{"compound": "triclinic ZrBiO4", "space_group": "P-1", "system": "600 K", "method": "r2SCAN", "frequency below which heat is carried in 100 nm grains (50%) [cm-1]": 52, "frequency below which heat is carried in 100 nm grains (90%) [cm-1]": 313}
{"compound": "HfZrO4", "space_group": "Pc", "system": "Al on Hf's site next to C on O's site, an ordered alloy", "method": "r2SCAN", "transition level above valence band (+3/0) [eV]": 2.59, "transition level above valence band (0/-3) [eV]": 2.75}